Q: What does PBE give for Zn2Hg2S3Se (P3m1, No. 156)?
A: The volume of the unit cell is 194.4 Å³ and the number of formula units Z is 1.

Task: estimate the OFR2 result for Hf2In2N (R-3m).
Answer: unit-cell volume (hexagonal axes) 274.0 Å³ and number of atoms in the cell 15

Task: estimate the r2SCAN result for Ru4B (P6_3/mmc, No. 194).
Answer: volume of the unit cell 123.2 Å³ and number of formula units Z 2

Q: What does HISS give for Ta2TiSi3C6 (P3m1)?
A: The cell volume V (12 atoms) is 142.5 Å³.

Task: estimate the r2SCAN result for GaPt2Zr2Sb (I-42d, No. 122).
Answer: unit cell volume 497.5 Å³, number of atoms in the cell 24 and volume per atom 20.73 Å³

Task: estimate the LDA result for YRbS2 (R-3m, No. 166).
Answer: unit cell volume (hexagonal axes, 12 atoms) 307.1 Å³

Task: estimate the MACE-MPA-0 (machine-learned potential) result for PrYO2 (R-3m).
Answer: unit-cell volume (hexagonal axes, 12 atoms) 250.1 Å³ and volume per atom 20.84 Å³

Q: What does PBEsol give for InKF3 (R-3, No. 148)?
A: The unit-cell volume (hexagonal axes) is 550.9 Å³ and the number of formula units Z is 6.

Task: estimate the GFN1-xTB (tight binding) result for SnSi4C3Ge2 (P3m1, No. 156).
Answer: cell volume (Z = 1) 154.9 Å³

Task: estimate the PBEsol result for TaTiC2 (P4/mmm, No. 123).
Answer: cell volume (4 atoms) 41.99 Å³ and volume per atom 10.50 Å³

Task: estimate the r2SCAN+rVV10 result for Al2Se2S (Imm2).
Answer: cell volume V 238.0 Å³ and number of atoms in the cell 10

Q: What does r2SCAN give for VCeGe3 (P6_3/mmc, No. 194)?
A: The cell volume is 186.8 Å³ and the number of formula units Z is 2.

Q: What does r2SCAN give for AlGa3Sb4 (P-43m, No. 215)?
A: The volume of the conventional unit cell is 232.4 Å³ and the number of formula units Z is 1.

Q: What does r2SCAN give for potassium trifluoromethanolate (P2_1/c, No. 14)?
A: The unit cell volume is 329.0 Å³ and the number of formula units Z is 4.

Task: estimate the MACE-MPA-0 (machine-learned potential) result for Nb2LaKO6 (I-42m, No. 121).
Answer: cell volume 266.4 Å³ and number of formula units Z 2

Q: What does r2SCAN give for Rh8Cr (I4/mmm, No. 139)?
A: The cell volume (18 atoms) is 243.0 Å³ and the volume per atom is 13.50 Å³.